DFT results

crystal	space group	method	E_f [eV per atom]
Al6CoNiPt2	P3m1, no. 156	r²SCAN+rVV10	-0.75
Li9O16Si2V5	P-1, no. 2	r²SCAN+U	-2.56
Au5Mg3	Cmmm, no. 65	r²SCAN	-0.50
Ag2CdS2Se2Sn	C2, no. 5	GGA-PBEsol	-0.32